Task: estimate the r2SCAN+rVV10 result for Rb2TlInSe4 (I-4).
Answer: electron density of states mass 0.33 m_e, effective density of conduction states at 300 K 4.7e+18 per cm³, distance to the next conduction band 1.93 eV, hole mass 0.67 m_e, hole density of states mass 0.71 m_e and effective density of valence states at 300 K 1.5e+19 per cm³

Task: estimate the DFT (r2SCAN) result for tetragonal Mg4TiZn5 (P4/mmm).
Answer: plasma frequency 5.40 eV, rms Fermi velocity 7.10 ×10⁵ m/s, resistivity times mean free path 13.3 ×10⁻¹⁶ Ω m², lowest plasma frequency 4.90 eV, highest plasma frequency 5.63 eV and resistivity times mean free path along best axis 12.5 ×10⁻¹⁶ Ω m²

Q: What does rVV10 give for an atomically thin sheet of orthorhombic neptunium triiodide (Cmcm) (layer count 2)?
A: The mean distance to the nearest neighbour is 3.218 Å, the height between the outermost atoms is 12.01 Å and the mean spacing of the layers is 7.054 Å.

Q: What does r2SCAN+rVV10 give for P-6m2 NbN(10-10) on P21/c Ag2SiS3(001) (remark: this method failed a lab check: work of separation)?
A: The work of separation is 0.505 J/m².

Q: What does LDA (VWN) give for CuCdAlSe3 (Cm) (remark: doubtful: the gap is so narrow that the bands may be crossed or inverted)?
A: The calculated band gap is 0.07 eV.

Q: What does r2SCAN+rVV10 give for Au(110) on a CdTe(110) substrate, fit 2?
A: The shortest distance across is 2.69 Å and the interface dipole is 0.530 eV.

Q: What does DFT (r2SCAN) give for monoclinic Y2CuAgSn2 (Pm)?
A: The states at the Fermi level is 0.13 per eV per atom.

Q: What does r2SCAN with spin–orbit coupling give for Ba2TeSe3 (Immm) (remark: The undoped crystal's own electrons and holes change the coefficient by 10 μV/K or more up to 10²¹ per cm³ at 300 K, up to 10²¹ at 600 K and up to 10²¹ at 900 K, and the second set's often at heavier doping and lower temperature too. Those values, of which some even have their sign reversed, hang on the overlap, and on giving electrons and holes the same relaxation time. r2SCAN can close a real gap. HSE06 gives these bands no gap)?
A: The undoped Seebeck coefficient with scattering by density of states (300 K) is -5 μV/K, the undoped Seebeck coefficient with scattering by density of states (600 K) is -11 μV/K and the undoped Seebeck coefficient with scattering by density of states (900 K) is -22 μV/K.